First-principles data

Task: estimate the r2SCAN result for ScRhGe (space group P4/nmm).
Answer: real part of the relative permittivity at 633 nm 11 and imaginary dielectric function ε2(633 nm) 17

Task: estimate the r2SCAN result for Cu4GaSi3Y2 (space group No. 115).
Answer: real part of the relative permittivity at 633 nm 3.4 and imaginary dielectric function ε2(633 nm) 16

Q: What does r2SCAN give for Ni3Zn7 (space group No. 12)?
A: The real part of the relative permittivity at 633 nm is -1.9 and the imaginary dielectric function ε2(633 nm) is 9.8.

Task: estimate the r2SCAN+U result for CoO6ScSr2 (space group No. 12).
Answer: real part of the relative permittivity at 633 nm 6.3 and imaginary dielectric function ε2(633 nm) 5.2

Task: estimate the r2SCAN result for Cu3Ga4PtY2 (space group No. 115).
Answer: real part of the relative permittivity at 633 nm -11 and imaginary dielectric function ε2(633 nm) 12

Task: estimate the r2SCAN result for Cr4RhTa5 (space group No. 123).
Answer: real part of the relative permittivity at 633 nm 8.6 and imaginary dielectric function ε2(633 nm) 27

Q: What does r2SCAN give for Ir3TiZr2 (space group No. 71)?
A: The real part of the relative permittivity at 633 nm is 11 and the imaginary dielectric function ε2(633 nm) is 23.

Q: What does r2SCAN give for Al2DySi2 (space group No. 164)?
A: The real part of the relative permittivity at 633 nm is 6.5 and the imaginary dielectric function ε2(633 nm) is 15.